{"formula": "BaSrCa2Zn2N4", "sg": "Amm2", "xc": "DFT-PBEsol", "cell volume [Å³]": 364.0, "number of formula units Z": 2, "volume per atom [Å³]": 18.20}
{"formula": "NbGe2", "sg": "P6422", "xc": "PET-MAD-S 1.6 (machine-learned potential)", "cell volume [Å³]": 145.2, "number of atoms in the cell": 9}